Compound	Symmetry	Theory	Result
monoclinic PNO	Cc	DFT (LDA)	volume of the unit cell (Z = 4) 141.8 Å³
tetragonal YCo$_2$Ge$_2$	I4/mmm	AM05	unit cell volume (Z = 2) 152.8 Å³
rhombohedral Ta$_2$VC$_2$	R$\bar{3}$m	DFT (PBEsol)	cell volume (hexagonal axes, 15 atoms) 175.2 Å³
orthorhombic Ag$_2$HfGeO$_5$	Pna2$_1$	DFT (r2SCAN)	unit cell volume 478.1 Å³; number of formula units Z 4